Simulation summary

At the r²SCAN level, magnesium metaborate (space group Pbcn) (evaluated at temperature T = 300 K) shows a median speed (heat carriers along the worst direction) of 2.3 km/s and a median lifetime (heat carriers along the worst direction) of 2.0 ps.

At the r²SCAN level, Y4GaSn3 (space group Pmm2) shows an electrons per atom (filled shells, Y 4d) of 2.1, a band centre from the Fermi level (filled shells, Y 4d) of -1.81 eV, an electrons per atom (filled shells, Ga 4s) of 1.2, a band centre from the Fermi level (filled shells, Ga 4s) of -6.15 eV, an electrons per atom (filled shells, Ga 4p) of 2.4 and a band centre from the Fermi level (filled shells, Ga 4p) of -2.01 eV.